DFT results

KNbO3 (Pm-3m); vdW-DF-C09; volume of the unit cell: 63.66 Å³; number of formula units Z: 1
BaZnMnTe3 (Cmcm, no. 63); r2SCAN+rVV10; unit cell volume (24 atoms): 718.3 Å³
Ga2GeSe (I-42d, no. 122); GGA-PBEsol; volume of the conventional unit cell: 381.9 Å³; number of atoms in the cell: 16
Na2PuS3 (C2/m, no. 12); r²SCAN; unit cell volume: 551.3 Å³; number of formula units Z: 4
ordered In0.5Ga0.5As0.5Sb0.5 (P3m1, no. 156); SevenNet-l3i5 (machine-learned potential); unit-cell volume: 120.6 Å³; number of atoms in the cell: 4
BeTh(BO3)2 (C2/c, no. 15); r²SCAN; volume of the unit cell: 412.8 Å³; number of formula units Z: 4
palladium diphosphide (C2/c, no. 15); r²SCAN; conventional cell volume (Z = 4): 202.0 Å³
vaterite LuBO3 (C2/c); r²SCAN; cell volume: 626.4 Å³; number of formula units Z: 12; volume per atom: 10.44 Å³
C9H6AuClN3PS3 (P-1); r2SCAN+rVV10; unit-cell volume: 656.6 Å³; number of atoms in the cell: 48; volume per atom: 13.68 Å³
TiTaC2 (P4/mmm); GGA-PBE; unit cell volume (4 atoms): 43.01 Å³
Ba7Cd2Te8 (R-3m, no. 166); r2SCAN+rVV10; unit cell volume (hexagonal axes): 2100 Å³; number of formula units Z: 3; volume per atom: 41.18 Å³
ordered Cd0.6Zn0.4Te (Cm, no. 8); PET-OMAD-S (machine-learned potential); unit-cell volume (20 atoms): 631.9 Å³
Sb4Se3SI4 (Pm); optB86b-vdW; cell volume: 374.8 Å³; number of formula units Z: 1
Heusler TiFe2Ga; r²SCAN (remark: doubtful); conventional cell volume: 211.5 Å³; number of formula units Z: 4
In4Al3N2As5 (R3m, no. 160); GGA-PBEsol; volume of the conventional unit cell (hexagonal axes): 921.8 Å³; number of atoms in the cell: 42; volume per atom: 21.95 Å³
W7CrN8 (P3m1, no. 156); SevenNet-l3i5 (machine-learned potential); unit cell volume: 160.7 Å³; number of atoms in the cell: 16
GaB2NSb2 (P3m1); GGA-PBEsol; conventional cell volume: 96.25 Å³; number of atoms in the cell: 6
W2ReS6 (Cm, no. 8); PBE+D3(BJ); cell volume V (Z = 2): 308.5 Å³
ZnSiCl6 (P-3); PET-MAD-S 1.6 (machine-learned potential); cell volume V (24 atoms): 551.9 Å³
NaCrSe2 (R-3m); GGA-PBEsol; unit cell volume (hexagonal axes, 12 atoms): 242.4 Å³
BaFe(SO4)2 (P-1, no. 2); r2SCAN+U; unit-cell volume (12 atoms): 163.9 Å³
Ra3AsAt3 (Pmmm, no. 47); r²SCAN; unit-cell volume: 370.2 Å³; number of atoms in the cell: 7
barium zinc fluoride (Cmc21, no. 36); PBE0; cell volume V: 364.8 Å³; number of formula units Z: 4
cubic ruthenium ditelluride; GGA-PBEsol; volume of the conventional unit cell (12 atoms): 259.3 Å³
AgAuAs2O4 (Pm, no. 6); rev-vdW-DF2; volume of the conventional unit cell (16 atoms): 247.6 Å³
ordered Sb2Se0.5STe1.5 (Cm, no. 8); GGA-PBEsol; conventional cell volume: 560.7 Å³; number of atoms in the cell: 20
rock-salt lithium chloride; GGA-PBEsol; volume of the unit cell (Z = 4): 129.6 Å³
SnGeSiO6 (P2, no. 3); rigid-ion Morse (force field); unit cell volume: 161.9 Å³; number of atoms in the cell: 9; volume per atom: 17.99 Å³
BAlN2 (P3m1, no. 156); GGA-PBE; cell volume (4 atoms): 33.40 Å³
Fe2Pd6Au (Fmmm, no. 69); EAM (force field); cell volume V (Z = 4): 515.0 Å³
Y2InN (Cmcm, no. 63); r²SCAN; unit-cell volume: 327.4 Å³; number of formula units Z: 4; volume per atom: 20.46 Å³
Rh2CoNiAl4 (P4mm); GGA-PBEsol; unit cell volume: 98.78 Å³; number of atoms in the cell: 8